{"formula": "In2S2Se", "sg": "Imm2", "xc": "r²SCAN", "cell volume [Å³]": 278.0, "number of formula units Z": 2}
{"formula": "Zn2Ni5FeC2", "sg": "I4/mmm", "xc": "r²SCAN", "cell volume (Z = 2) [Å³]": 206.9}
{"formula": "rock-salt barium oxide", "xc": "LAK", "cell volume (Z = 4) [Å³]": 175.8}
{"formula": "BiPbZr6", "sg": "C2", "xc": "r²SCAN", "cell volume (32 atoms) [Å³]": 772.8}
{"formula": "Zn2STe", "sg": "R3m", "xc": "Stillinger-Weber (force field)", "cell volume (hexagonal axes) [Å³]": 291.4, "number of atoms in the cell": 12}
{"formula": "tungsten dioxydibromide", "sg": "Pmma", "xc": "rev-vdW-DF2", "cell volume [Å³]": 250.0, "number of formula units Z": 2, "volume per atom [Å³]": 25.00}
{"formula": "Mn7TlO12", "sg": "Im-3", "xc": "r²SCAN", "cell volume (40 atoms) [Å³]": 404.8}
{"formula": "Ti3ZrB2", "sg": "P-1", "xc": "GGA-PBEsol", "cell volume [Å³]": 163.5, "number of atoms in the cell": 12}
{"formula": "MoWGe4", "sg": "Cmmm", "xc": "r2SCAN+SOC", "cell volume (12 atoms) [Å³]": 180.6}
{"formula": "InK2Cl5", "sg": "C2", "xc": "mBEEF", "cell volume [Å³]": 564.2, "number of formula units Z": 2}
{"formula": "Ni2RhSc", "sg": "P4/mmm", "xc": "HSE12", "remark": "doubtful: it relaxed to a cell whose proportions differ from the given one's by over 8%", "cell volume [Å³]": 55.76, "number of formula units Z": 1, "volume per atom [Å³]": 13.94}
{"formula": "Mo2Hf", "sg": "Fd-3m", "xc": "r²SCAN", "cell volume (Z = 8) [Å³]": 430.6, "volume per atom [Å³]": 17.94}